{"compound": "Fe5Pt4", "space_group": "I4/mmm", "method": "DFT (r2SCAN)", "mean atoms-in-molecules (AIM) basin volume for Fe [Å^3]": 10.6, "mean atoms-in-molecules (AIM) basin volume for Pt [Å^3]": 17.8}
{"compound": "Cd2P3I", "space_group": "C2/c", "method": "DFT (r2SCAN)", "mean atoms-in-molecules (AIM) basin volume for Cd [Å^3]": 20.3, "mean atoms-in-molecules (AIM) basin volume for P [Å^3]": 21.7, "mean atoms-in-molecules (AIM) basin volume for I [Å^3]": 39.8}
{"compound": "Na2HgGaF8", "space_group": "Cmmm", "method": "DFT (r2SCAN)", "mean atoms-in-molecules (AIM) basin volume for Na [Å^3]": 7.9, "mean atoms-in-molecules (AIM) basin volume for Hg [Å^3]": 16.9, "mean atoms-in-molecules (AIM) basin volume for Ga [Å^3]": 6.6, "mean atoms-in-molecules (AIM) basin volume for F [Å^3]": 15.5}